Calculated properties

At the r2SCAN+rVV10 level, stannite CuZn2GaSe4 [I-42m] shows a cell volume V (16 atoms) of 351.4 Å³ and a volume per atom of 21.96 Å³.
According to DFT (LDA), Hf2Si [R-3m] has a cell volume V (hexagonal axes) of 178.3 Å³ and a number of atoms in the cell of 9.
At the DFT (LDA) level, SrCa<sub>2</sub>Zn [P4/mmm] shows a cell volume V (4 atoms) of 128.6 Å³ and a volume per atom of 32.16 Å³.
According to DFT-r2SCAN, Sr<sub>2</sub>PtSn<sub>6</sub> [P-3m1] has a cell volume V of 242.8 Å³, a number of formula units Z of 1 and a volume per atom of 26.98 Å³.